Computed values

r2SCAN+rVV10 gives 3R-MoTe2 (R3m) a volume of the conventional unit cell (hexagonal axes) of 232.4 Å³ and a number of formula units Z of 3.
PBEsol predicts that rhombohedral In (R3̄m, No. 166) has a volume of the conventional unit cell (hexagonal axes) of 230.4 Å³ and a number of atoms in the cell of 9.
r2SCAN predicts that Lu3AlTe6 (R-3) has a conventional cell volume (hexagonal axes, 30 atoms) of 943.0 Å³.
PBE gives orthorhombic CaPdSb (Pnma, No. 62) a unit cell volume (Z = 4) of 276.6 Å³.